DFT results

HSE06 hybrid DFT predicts that amorphous Ge–Se (25 at.% Ge and 75 at.% Se) (remark: a learned potential made the glass) has a calculated gap without tail states of 2.252 eV.